{"formula": "V0.233Mn0.767B", "sg": "Cmcm", "case": "disordered solid solution", "xc": "DFT (r2SCAN)", "mean abs. μ_spin in Mn spheres [μB]": 2.22, "mean abs. μ_spin in V spheres [μB]": 0.22, "mean abs. μ_spin in B spheres [μB]": 0.07}
{"formula": "Ti0.5V0.5Au4", "sg": "I4/m", "case": "random alloy", "xc": "DFT (r2SCAN)", "mean abs. μ_spin in Ti spheres [μB]": 0.10, "mean abs. μ_spin in V spheres [μB]": 2.32}
{"formula": "La3Ir0.75Ta0.25O7", "sg": "Cmcm", "case": "disordered solid solution", "xc": "DFT (r2SCAN)", "mean abs. μ_spin in Ir spheres [μB]": 0.79, "mean abs. μ_spin in O spheres [μB]": 0.06}
{"formula": "Sr2V0.75Fe0.25O4", "sg": "I4/mmm", "case": "disordered solid solution", "xc": "r²SCAN+U", "remark": "One of its two starts of the spins gave no result, and may have been far lower, so its energies are only upper limits", "mean abs. μ_spin in V spheres [μB]": 0.51, "mean abs. μ_spin in Fe spheres [μB]": 3.88}
{"formula": "LaV0.75Cr0.25O3", "sg": "Pnma", "case": "disordered solid solution", "xc": "r²SCAN+U", "mean abs. μ_spin in Cr spheres [μB]": 2.39, "mean abs. μ_spin in V spheres [μB]": 1.49}
{"formula": "V0.875Sn0.125O2", "sg": "Pmma", "case": "disordered solid solution", "xc": "r²SCAN+U", "remark": "The cell didn't keep the structure that is given, since the atoms of one kind of site moved 0.20 Å together, so its values are those of a distorted form", "mean abs. μ_spin in V spheres [μB]": 0.82}
{"formula": "Mn0.5Ti0.5B", "sg": "Pnma", "case": "random alloy", "xc": "DFT (r2SCAN)", "mean abs. μ_spin in Mn spheres [μB]": 2.41, "mean abs. μ_spin in Ti spheres [μB]": 0.22}
{"formula": "YTi0.5Al0.5O3", "sg": "Pnma", "case": "disordered solid solution", "xc": "r²SCAN+U", "mean abs. μ_spin in Ti spheres [μB]": 0.67}